First-principles data

Compound & Symmetry & System & observed & Theory & Theoretical band gap E$_g$ [eV] \\
\hline
Tl2BeCl4 & P21/m & - & - & HSE06 & 4.56 \\
Mo3S4SeTe & Cm & - & - & vdW-DF & 0.87 \\
ZrTl$_4$Te$_4$ & C2/m, no. 12 & (110) surface, 12.1 Å slab & - & LDA & 0.76 \\
Cd$_3$K$_2$Te$_4$ & Ibam, no. 72 & - & Cd3K2Te4 (phase not stated): band gap = 2.26 eV & r2SCAN & 1.96 \\